Computed values

CuTi3O3 (copper titanium oxide) (Pm-3m) by r²SCAN => unit cell volume (Z = 1) 75.04 Å³
Ni2Sb (nickel antimonide) (P-3m1) by r²SCAN => conventional cell volume 101.1 Å³, number of formula units Z 2
Y2NiPdSi (yttrium nickel palladium silicide) (Imm2) by r²SCAN => cell volume V 189.6 Å³, number of atoms in the cell 10
L10 ZnPt by r²SCAN => conventional cell volume (Z = 1) 28.30 Å³
V2O3 (Pbcn) by r2SCAN+U => cell volume (Z = 4) 196.8 Å³, volume per atom 9.840 Å³
Rh2TiHfBa2Sb4 (C222) by mBEEF => cell volume V 527.1 Å³, number of atoms in the cell 20
TaNiGe (P4/nmm) by PBE => volume of the unit cell 94.91 Å³, number of atoms in the cell 6, volume per atom 15.82 Å³
BiBa2At (R-3m) by r2SCAN+rVV10 => volume of the unit cell (hexagonal axes, Z = 3) 570.2 Å³
GeSb2Se2Te2 (R3m) by rVV10 => unit cell volume (hexagonal axes) 624.0 Å³, number of formula units Z 3, volume per atom 29.71 Å³
margarosanite (PbCa2Si3O9) by r²SCAN => volume of the conventional unit cell 393.9 Å³, number of formula units Z 2, volume per atom 13.13 Å³
LiDyRhSb (lithium dysprosium rhodium antimonide) (F-43m) by r²SCAN => unit cell volume (Z = 4) 287.5 Å³
Cu3Au-type Zn3Ti by PBEsol => volume of the conventional unit cell 57.25 Å³, number of atoms in the cell 4
HfSnSe4 (C2/m) by HSE06+D3(BJ) => unit cell volume (Z = 2) 293.9 Å³
La-Hg-Zn compound LaHg2Zn2 (I4/mmm) by PBEsol => unit-cell volume 215.1 Å³, number of atoms in the cell 10, volume per atom 21.51 Å³
Pd-Au-Pb compound Pd5AuPb2 (P4/mmm) by r²SCAN => volume of the conventional unit cell (Z = 1) 138.5 Å³
Ta2HfSi6 (tantalum hafnium silicide) (C222) by PBE => volume of the unit cell (18 atoms) 273.3 Å³, volume per atom 15.18 Å³
Sn3ZrTe5Se3 (P1) by rVV10 => volume of the conventional unit cell 376.8 Å³, number of atoms in the cell 12
Sc4As3S (Cmmm) by MACE-MPA-0 (machine-learned potential) => unit cell volume 319.5 Å³, number of formula units Z 2, volume per atom 19.97 Å³
yttria (R-3c) by MACE-MPA-0+D3(BJ) (machine-learned potential) => conventional cell volume (hexagonal axes) 440.1 Å³, number of atoms in the cell 30, volume per atom 14.67 Å³
Mn-Co compound Mn5Co (Cmmm) by PBEsol (remark: doubtful) => volume of the conventional unit cell 127.0 Å³, number of formula units Z 2, volume per atom 10.58 Å³
NaOH·H2O (Pbca) by r2SCAN+rVV10 => unit-cell volume 408.5 Å³, number of atoms in the cell 48, volume per atom 8.510 Å³
BiIn3Se6 (bismuth indium selenide) (Pm) by HSE06+D3(BJ) => volume of the conventional unit cell 251.9 Å³, number of atoms in the cell 10
Sr2CoNiO5 (P4/mmm) by PBE => unit cell volume 112.1 Å³, number of atoms in the cell 9
TiP2O6F2 (P-3) by rev-vdW-DF2 => cell volume V 143.6 Å³, number of atoms in the cell 11, volume per atom 13.06 Å³